r²SCAN predicts that CeNiP₂ (I4̄m2) has a reflectance (450 nm) of 43 %, a reflectance (550 nm) of 48 %, a reflectance (633 nm) of 50 % and a reflectance (650 nm) of 51 %.

r2SCAN with HSE06's shift predicts that Si₀.₅₈₇N₀.₄₁₃:H glass (37 at.% H, density 2.243 g/cm³) (remark: a learned potential made the glass; this method failed a lab check: refractive index) has a refractive index at 633 nm of 2.206.

HSE06 + SOC gives valence-band holes in Bi₂Sn₄Se₇ (C2/m) a Seebeck coefficient at 300 K (doping 1e+18 per cm³) of -57 μV/K, a Seebeck coefficient at 300 K (doping 1e+19 per cm³) of -41 μV/K, a Seebeck coefficient at 300 K (doping 1e+20 per cm³) of 73 μV/K and a Seebeck coefficient at 300 K (doping 1e+21 per cm³) of 17 μV/K.

r²SCAN gives BaMnCuAs₂ (I4̄m2) a colour CIELAB (L*) of 64, a colour CIELAB (a*) of -2, a colour CIELAB (b*) of -1 and a colour CIELAB (C*) of 3.

r2SCAN+U gives KFeCr2O8 (C2/m) an energy above hull of 0.0 meV/atom and a density of 2.99 g/cm³.

r²SCAN predicts that Y₂ScP₂ (P4/mbm) (remark: metallic, and in good metals electrons carry most of the heat) has a bulk over shear modulus of 1.48, a longitudinal sound speed of 6.24 km/s, a transverse sound speed of 3.72 km/s, a mean sound speed of 4.12 km/s, a Debye temperature of 443 K and a minimum lattice thermal conductivity of 0.99 W/(m K).

rev-vdW-DF2 predicts that Cr5Si3 (I4/mcm) has a spin moment of Cr of 0.00 μB and a spin moment of Si of 0.00 μB.

r²SCAN gives MnTa₂Se₄ (C2/m) (T = 600 K) a cubic forces at classical thermal displacements percent of harmonic of 22, a four phonon percent of heat carrying phonons scattering of 11 and a tunnelling percent of conductivity of 10.

r²SCAN gives ZrMn2Ge2 (I4/mmm) a colour CIELAB (L*) of 76, a colour CIELAB (a*) of 0.00, a colour CIELAB (b*) of 5 and a colour CIELAB (C*) of 5.

r²SCAN predicts that Ta₂NbGe (Cmcm) has a quadrupole coupling size (Nb) of 35.2 MHz, a highest NQR line (Nb) of 5.87 MHz, a field gradient Vzz (Ge) of -3.28 ×10²¹ V/m², a field gradient's asymmetry (Ge) of 0.92, a quadrupole coupling size (Ge) of 15.6 MHz and a highest NQR line (Ge) of 2.40 MHz.

HSE gives the (110) surface of Ba2Ti3O8 (C2/m) (ending in O over O and BaTi, from the bulk band edges) a surface ionization energy of 5.8 eV.

GGA-PBEsol predicts that Mg4Cd3Hg3S2Se8 (Pm) has a formation energy of -0.7 eV per atom.